According to r²SCAN, Sc in dilute solid solution in L10 NiPt (remark: it replaces Ni) has a dissolution enthalpy under solute-saturated conditions of 1.08 eV and a volume change ΔV of 7.7 Å³ per solute atom.
At the HSE06 level, MgAg$_2$HfSe$_4$ [I$\bar{4}$, #82] shows a conduction-band effective mass of 0.42 m_0.
At the SCAN level, PdRh$_2$ [P$\bar{3}$m1, #164] shows an atomic volume of 14 Å³/atom.
At the r²SCAN+rVV10 with HSE06 band edges level, P4$_1$32 Mo$_3$Al$_2$C(100) on a 4H SiC(10$\bar{1}$0) substrate (remark: this method failed a lab check: a barrier's change between two metals on one substrate) shows a Φ$_{Bn}$ of 1.66 eV and a Φ$_{Bp}$ of 1.48 eV.